Calculated properties

1. Cs2KPtO2 (Pnnm): r2SCAN+rVV10 Pt magnetic moment 0.41 μ_B, O magnetic moment 0.20 μ_B
2. Zr4SbAs2P (P-6m2): r²SCAN width of the energy range where the principal components of Re ε differ in sign 0.00 eV, interband ε_2 averaged over 800–2500 nm 37
3. Cs2Na2STe (P4mm): GGA-PBEsol lowest optical-branch frequency at the BZ center (negative for an imaginary mode) 43.13 cm^-1, average electronic part of the relative permittivity 4.292, average lattice thermal conductivity at 300 K 0.701 W/(m K), κ_L perpendicular to c at 300 K 0.791 W/(m K), κ_L along the c axis at 300 K 0.519 W/(m K), directionally averaged lattice thermal conductivity at 300 K without isotope scattering 0.702 W/(m K)
4. K2SbF5 (Cmcm), holes: HSE06 with spin–orbit coupling (remark: The holes are so heavy that they may hop rather than move in bands, which the calculation assumes) Seebeck coefficient α for a doping density of 1e+18/cm³ at 900 K 816 μV K⁻¹, Seebeck coefficient α for a doping density of 1e+19/cm³ at 900 K 618 μV K⁻¹, Seebeck coefficient α for a doping density of 1e+20/cm³ at 900 K 419 μV K⁻¹, Seebeck coefficient α for a doping density of 1e+21/cm³ at 900 K 218 μV K⁻¹
5. single-layer MoS2 on an In (001) electrode: r2SCAN+rVV10 work of separation without relaxation 0.427 J m⁻², interfacial spacing 3.104 Å, contact work function 4.083 eV, ΔE_vac on adding the sheet 0.517 eV
6. Pa-3 MgSe2(100) on Pm-3m KMgF3(100): r2SCAN+rVV10 interface separation energy 0.358 J m⁻², shortest distance across the interface 2.01 Å, interface dipole Δ 1.04 eV
7. SrMg5Zn2 (Immm): r²SCAN (remark: metallic, and in good metals electrons carry most of the heat) bulk/shear modulus ratio 1.76, longitudinal elastic wave velocity (v_l) 4.76 km s⁻¹, sound velocity v_T (shear mode) 2.71 km s⁻¹, mean acoustic wave velocity 3.01 km s⁻¹, Debye temperature 312 K, κ_min 0.68 W/(m K)
8. HfZrB4 (Pmmm): r²SCAN Zr NQCC (absolute value) 18.0 MHz, highest nuclear quadrupole resonance frequency of zirconium 5.38 MHz
9. lead sesquioxide (P21/c), F(O) center, 4e (0.37, 0.13, 0.76): r2SCAN with HSE06 band edges (remark: further charges may be stable) (-1/+1) defect level above the top of the valence band 1.50 eV, (-1/+1) defect level below the bottom of the conduction band 0.49 eV
10. (11-20) SrAgCu2 surface (R3m), film thickness 8.6 Å: r²SCAN average nearest-neighbor distance 2.646 Å, slab thickness between the outermost nuclei 6.580 Å, shortest interatomic distance 2.424 Å
11. CaMn2O4 (Pbcn): r2SCAN+U calculated density 4.12 g/cm^3; vs expt.: CaMn2O4 (marokite, Pbcm): density = 4.64 g/cm³ (single crystal)
12. ErYCu2O2S2 (P4mm): HSE (remark: 4f levels left out) theoretical bandgap 2.67 eV
13. Ga2Al4As5P (P3m1): r²SCAN calculated density 4.029 g/cm^3, average nearest-neighbor distance 2.431 Å, unit cell dimension a 3.977 Å, c-axis length 19.65 Å, As-site bond length averaged over the 4 nearest neighbours 2.451 Å
14. Eu2O(OH)2 (P-3m1): r2SCAN+rVV10 atomic volume 13.4 Å³ per atom
15. amorphous O60Sr20Ti20, N(O) center: HSE (remark: this method missed its lab check; a learned potential made the glass; often inside a band) SD of vertical charge transition level from E_VBM across defect sites (q: 0 → +1) 0.36 eV
16. Cs2Hg2ThI6 (C2/m): r2SCAN+rVV10 average Cs Bader charge 0.84 e, average Hg Bader charge -0.07 e, average Th Bader charge 2.25 e, average I Bader charge -0.63 e
17. Ba2MnS3 (Pnma): r2SCAN+rVV10 elastic stiffness constant C11 72.4 GPa, elastic stiffness constant C12 37.0 GPa, elastic stiffness constant C13 30.3 GPa, elastic stiffness constant C22 87.2 GPa, elastic stiffness constant C23 28.5 GPa, elastic stiffness constant C33 84.6 GPa
18. (010) La2Mg4IrPd surface (Amm2), outermost layer La2Mg4IrPd, subsurface La2Mg4IrPd: r²SCAN electron work function 3.20 eV
19. Li7NbO6 (R3), F(O) center, Wyckoff site 9b, x = 0.05, y = 0.68, z = 0.1, growth conditions minimizing the defect formation energy: r2SCAN with HSE06 band edges (remark: further charges may be stable; The perfect crystal gains by a distortion that a defect or a carrier set off in another calculation, so it is probably unstable at 0 K, and these numbers are for the undistorted form) formation energy for E_F in the middle of the band gap -0.35 eV
20. Zn2MoO4(TeO3) (P21), interstitial H: HSE (remark: further charges may be stable) (-1/+1) defect level above the top of the valence band 3.99 eV, (-1/+1) defect level below the bottom of the conduction band 0.80 eV
21. KLiSe (P4/nmm), at T = 300 K: r²SCAN phonon thermal conductivity in the a direction inside one 100 nm grain 3.8 W/(m K), single-grain lattice thermal conductivity κ_l (b axis, 100 nm grain) 3.8 W/(m K), lattice thermal conductivity along the c axis within a single 100 nm grain 1.8 W/(m K)
22. Ba2CuZn (Amm2), (110) surface, 9.8 Å film: HSE12 (remark: doubtful: it includes the strain energy of another functional's geometry) surface formation energy 0.42 J m⁻²
23. La4Al3O10 (I4/mmm): r²SCAN elastic stiffness constant C11 320 GPa, elastic stiffness constant C12 132 GPa, elastic stiffness constant C13 132 GPa, elastic stiffness constant C33 323 GPa, elastic stiffness constant C44 117 GPa, elastic stiffness constant C66 151 GPa
24. C5H2BrI2N (Pnma): r2SCAN+rVV10 mean atoms-in-molecules (AIM) basin volume for C 9.6 Å^3, mean atoms-in-molecules (AIM) basin volume for H 6.5 Å^3, mean atoms-in-molecules (AIM) basin volume for N 14.9 Å^3, mean atoms-in-molecules (AIM) basin volume for I 43.6 Å^3, mean atoms-in-molecules (AIM) basin volume for Br 34.0 Å^3
25. PtInSb (P4/nmm): r²SCAN interband contribution to ε_2 at 3 eV 16, interband contribution to ε_2 at 5 eV 9.3
26. (110) CaYAgAl surface (F-43m), film thickness 12.8 Å: r²SCAN surface formation energy 0.93 J m⁻²
27. pyrochlore thulium titanate, Tm(i) center, at the allowed chemical potentials that minimize its formation energy: r2SCAN with HSE06 band edges (remark: further charges may be stable) defect formation energy at the valence band maximum (q = +3) -4.92 eV
28. C3H9Br2N (P21/c): r2SCAN+rVV10 shifted to the HSE06 gap n(589 nm) at 22° from c 1.66, 589 nm refractive index along an indicatrix axis inclined at 38° to a 1.69, refractive index n_b at 589 nm 1.76
29. Mg4PdPt (I422), spin-orbit: if heavy: Ziman's formula (on r2SCAN's electron-phonon coupling, with PBEsol's spin-orbit correction) (1/ρ)(dρ/dT) of the phonon-limited resistivity at 300 K in r2SCAN with any SOC correction 0.368 % per K
30. CaIrIn4 (Pmma): r2SCAN with spin–orbit coupling (remark: The undoped crystal's own electrons and holes change the coefficient by 10 μV/K or more up to 10²¹ per cm³ at 300 K, up to 10²¹ at 600 K and up to 10²¹ at 900 K, and the second set's often at heavier doping and lower temperature too. Those values, of which some even have their sign reversed, hang on the overlap, and on giving electrons and holes the same relaxation time. HSE06 gives these bands no gap) S (undoped, τ ∝ 1/DOS, 300 K) -8 μV K⁻¹, S (undoped, τ ∝ 1/DOS, 600 K) -17 μV K⁻¹, S (undoped, τ ∝ 1/DOS, 900 K) -23 μV K⁻¹
31. Sr3NiInO6 (C2/c): r2SCAN+U electron effective mass along [010] 2.9 m0, electron m* (∥ a) 3.0 m0
32. Ca4As2HBr (R-3m): MGGAC hole eff. mass (directional harmonic avg.) 0.854 m0